Simulation summary

Within PBE, BaSrV2O6 [P-6m2] (remark: another spin order may be lower) is found to have a net magnetic moment of 0.54 μB per formula unit.
Within HSE06, rhombohedral Er₂SbSe [R3̄m] (remark: another spin order may be lower) is found to have a net moment of 6.07 μB per formula unit.
zinc-blende AlAs [F4̄3m] was studied in r2SCAN+D4, where its net magnetic moment per formula unit equals 0.00 μB.
Within LDA+U, orthorhombic BaCuO₂ [Pmma] (remark: another spin order may be lower) is found to have a total magnetic moment per formula unit of 0.95 μB.